We ran LDA on chalcopyrite CuAlS2 in I-42d and found that its unit cell volume is 281.6 Å³ and its number of atoms in the cell is 16. When low quartz (SiO2) is calculated with CHGNet 0.3.0 (machine-learned potential), the unit cell volume is 124.0 Å³ and the number of atoms in the cell is 9. When trigonal V2W2STe7 in P3m1 is calculated with r2SCAN+rVV10, the cell volume V is 297.8 Å³ and the number of formula units Z is 1. When tetragonal Ni2CsSb2 in I4/mmm is calculated with r2SCAN+rVV10, the unit-cell volume (Z = 2) is 266.3 Å³.